Calculated properties

Compound & Symmetry & System & Method & S (900 K, doping 1e+18 cm⁻³) [μV/K] & S (900 K, doping 1e+19 cm⁻³) [μV/K] & S (900 K, doping 1e+20 cm⁻³) [μV/K] & S (900 K, doping 1e+21 cm⁻³) [μV/K] \\
\hline
AlEr$_3$C & Pm$\bar{3}$m & hole carriers & DFT-HSE06 & -25 & -24 & -11 & 79 \\